First-principles data

We ran r2SCAN on rhombohedral BaGaMgPd [R3m] and found that its formation energy relative to the convex hull is 109 meV per atom, its atomization energy per atom is 3.17 eV per atom, its total DOS at the Fermi energy is 0.71 per eV per atom, its unrenormalized Sommerfeld coefficient γ0 is 6.68 mJ/(mol K²) and its calculated density is 5.25 g/cc.

When monoclinic In3Sm2TbTe6 [C2/m] is calculated with r2SCAN+rVV10 (remark: 4f levels left out), the formation energy relative to the convex hull is 27 meV per atom, the total DOS at the Fermi energy is 0.02 per eV per atom, the unrenormalized Sommerfeld coefficient γ0 is 0.6 mJ/(mol K²), the calculated density is 6.42 g/cc and the heat of formation with spin-orbit effects included is -1.135 eV per atom.

When rhombohedral SiTe [R-3m] is calculated with r2SCAN+rVV10, the formation energy relative to the convex hull is 135 meV per atom, the atomization energy per atom is 3.61 eV per atom, the total DOS at the Fermi energy is 0.07 per eV per atom, the unrenormalized Sommerfeld coefficient γ0 is 0.32 mJ/(mol K²), the calculated density is 5.00 g/cc and the heat of formation with spin-orbit effects included is 0.061 eV per atom.

When CrPt5P [P4/mmm] is calculated with r2SCAN, the formation energy relative to the convex hull is 0.0 meV per atom, the atomization energy per atom is 5.46 eV per atom, the total DOS at the Fermi energy is 0.69 per eV per atom, the unrenormalized Sommerfeld coefficient γ0 is 11.41 mJ/(mol K²), the calculated density is 16.65 g/cc and the heat of formation with spin-orbit effects included is -0.391 eV per atom.

We ran r2SCAN on CaLaRhPt [Amm2] and found that its formation energy relative to the convex hull is 47 meV per atom, its atomization energy per atom is 5.15 eV per atom, its total DOS at the Fermi energy is 0.18 per eV per atom, its unrenormalized Sommerfeld coefficient γ0 is 1.68 mJ/(mol K²), its calculated density is 8.51 g/cc and its heat of formation with spin-orbit effects included is -0.835 eV per atom.

When tetragonal CaLa2Ni2 [P4/mbm] is calculated with r2SCAN, the formation energy relative to the convex hull is 75 meV per atom, the atomization energy per atom is 3.99 eV per atom, the total DOS at the Fermi energy is 0.90 per eV per atom, the unrenormalized Sommerfeld coefficient γ0 is 10.55 mJ/(mol K²) and the calculated density is 5.78 g/cc.

When monoclinic Au2MgPd2 [C2/m] is calculated with r2SCAN, the formation energy relative to the convex hull is 41 meV per atom, the atomization energy per atom is 3.78 eV per atom, the total DOS at the Fermi energy is 0.31 per eV per atom, the unrenormalized Sommerfeld coefficient γ0 is 3.65 mJ/(mol K²), the calculated density is 12.92 g/cc and the heat of formation with spin-orbit effects included is -0.431 eV per atom.

When hexagonal Eu2Sn [P63/mmc] is calculated with r2SCAN, the formation energy relative to the convex hull is 0.0 meV per atom, the atomization energy per atom is 3.28 eV per atom, the total DOS at the Fermi energy is 0.39 per eV per atom, the unrenormalized Sommerfeld coefficient γ0 is 2.76 mJ/(mol K²), the calculated density is 7.26 g/cc and the heat of formation with spin-orbit effects included is -0.745 eV per atom.

We ran r2SCAN on Ca3Cu2Au9 [Immm] and found that its formation energy relative to the convex hull is 43 meV per atom, its atomization energy per atom is 3.69 eV per atom, its total DOS at the Fermi energy is 0.23 per eV per atom, its unrenormalized Sommerfeld coefficient γ0 is 7.6 mJ/(mol K²), its calculated density is 11.89 g/cc and its heat of formation with spin-orbit effects included is -0.493 eV per atom.

We ran r2SCAN on monoclinic CSc6Se3 [P21/c] and found that its formation energy relative to the convex hull is 91 meV per atom, its atomization energy per atom is 5.15 eV per atom, its total DOS at the Fermi energy is 0.65 per eV per atom, its unrenormalized Sommerfeld coefficient γ0 is 15.4 mJ/(mol K²) and its calculated density is 4.49 g/cc.

When orthorhombic Co3La2Si5 [Ibam] is calculated with r2SCAN, the formation energy relative to the convex hull is 40 meV per atom, the atomization energy per atom is 5.16 eV per atom, the total DOS at the Fermi energy is 0.52 per eV per atom, the unrenormalized Sommerfeld coefficient γ0 is 12.3 mJ/(mol K²) and the calculated density is 6.12 g/cc.

When Tl3Ce2CrSe6 [C2/m] is calculated with r2SCAN+rVV10, the formation energy relative to the convex hull is 61 meV per atom, the atomization energy per atom is 4.21 eV per atom, the total DOS at the Fermi energy is 0.49 per eV per atom, the unrenormalized Sommerfeld coefficient γ0 is 13.8 mJ/(mol K²), the calculated density is 6.95 g/cc and the heat of formation with spin-orbit effects included is -1.194 eV per atom.